First-principles data

cadmium monouranate (CdUO4) (Cmmm), 300 K by r2SCAN → 3rd-order/2nd-order force ratio in percent for thermal displacements with classical statistics 15, percent of heat-carrying phonon scattering due to four-phonon processes 9, percent of lattice heat conduction due to interband phonon tunneling 3